Calculated properties

C6H5FN2 (space group #2)
functional: r²SCAN+D3(BJ)
formation energy per atom: -0.20 eV atom⁻¹

ScPtAl (space group #62)
functional: r²SCAN
formation energy per atom: -1.23 eV atom⁻¹

Lu2TaNbO8 (space group #3)
functional: r²SCAN
formation energy per atom: -3.48 eV atom⁻¹

MgAs4 (space group #92)
functional: r²SCAN+rVV10
formation energy per atom: -0.30 eV atom⁻¹
experiment: formation enthalpy = -126 kJ/mol (298 K)